Calculated properties

[r²SCAN] Sc4SbS2 in Cmcm: cell volume V = 571.5 Å³, number of formula units Z = 4, volume per atom = 20.41 Å³
[MS-PBEl] VMnFeSn in F-43m, no. 216: unit-cell volume = 208.8 Å³, number of atoms in the cell = 16
[PET-OMAD-S (machine-learned potential)] rock-salt LiBr: volume of the unit cell (8 atoms) = 158.4 Å³, volume per atom = 19.80 Å³
[AM05] ordered Mg0.8Zn0.2O in R-3m, no. 166: volume of the conventional unit cell (hexagonal axes, 30 atoms) = 283.5 Å³
[DFT-LDA] Ag2SiTeSe2 in Cmc2_1, no. 36: volume of the unit cell = 597.3 Å³, number of formula units Z = 4
[PET-OMat-S (machine-learned potential)] W5Mo2 in C2/m: volume of the unit cell (14 atoms) = 224.9 Å³
[r²SCAN] NiSn6Bi in C2/m, no. 12: volume of the conventional unit cell = 926.1 Å³, number of formula units Z = 4, volume per atom = 28.94 Å³
[MS-B86bl] HfTiNiSi2 in Pmc21: unit-cell volume = 146.9 Å³, number of formula units Z = 2
[GGA-PBEsol] Au2CuPO4 in P1, no. 1: conventional cell volume = 116.6 Å³, number of formula units Z = 1, volume per atom = 14.58 Å³
[r²SCAN] Zr3B2 in P4/mbm, no. 127: unit cell volume (10 atoms) = 151.8 Å³, volume per atom = 15.18 Å³
[PET-MAD-S 1.6 (machine-learned potential)] Ga2InN3 in P-3m1, no. 164: cell volume = 125.4 Å³, number of atoms in the cell = 12, volume per atom = 10.45 Å³
[GFN1-xTB (tight binding)] SnGe9 in R3m: cell volume V (hexagonal axes) = 752.4 Å³, number of formula units Z = 3, volume per atom = 25.08 Å³
[r²SCAN] Ti3Ta2C4 in C2/m, no. 12: unit cell volume = 208.1 Å³, number of atoms in the cell = 18
[GGA-PBE] Li2HfF6 in P-31m: cell volume (Z = 1) = 102.3 Å³
[r²SCAN] Ba2Fe4OS5 in Pmc21: unit cell volume = 513.4 Å³, number of atoms in the cell = 24
[PET-OMat-S (machine-learned potential)] Ag2Cu4Ni3Sn3 in P3m1, no. 156: unit cell volume (Z = 1) = 179.0 Å³
[PET-MAD-S 1.6 (machine-learned potential)] rutile WO2 in P4_2/mnm, no. 136: volume of the conventional unit cell = 65.97 Å³, number of formula units Z = 2, volume per atom = 10.99 Å³
[r²SCAN] Ni12Al11Si in P4/mmm, no. 123: conventional cell volume = 279.6 Å³, number of formula units Z = 1
[MACE-MPA-0 (machine-learned potential)] YNb2Ni2 in I4/mmm, no. 139: cell volume = 180.4 Å³, number of formula units Z = 2
[GGA-PBEsol] UZrC2 in R-3m, no. 166: unit-cell volume (hexagonal axes) = 164.5 Å³, number of formula units Z = 3
[r2SCAN+rVV10] CrMo2Te4Se2 in R3m: volume of the conventional unit cell (hexagonal axes) = 638.5 Å³, number of formula units Z = 3
[r²SCAN] Sc2MgAu4In in R-3m: conventional cell volume (hexagonal axes, Z = 3) = 450.2 Å³, volume per atom = 18.76 Å³
[GGA-PBE] BaCaCu2Se4 in P4/mmm, no. 123: cell volume V (8 atoms) = 206.5 Å³
[HSE] Tb2PbTe in R-3m: cell volume (hexagonal axes, 12 atoms) = 367.3 Å³